First-principles data

r²SCAN run on NaCuO2 in C2/m finished: volume of the conventional unit cell = 91.04 Å³, number of atoms in the cell = 8
r²SCAN run on Na3PbNb4O12 in Im-3 finished: unit cell volume = 487.2 Å³, number of formula units Z = 2, volume per atom = 12.18 Å³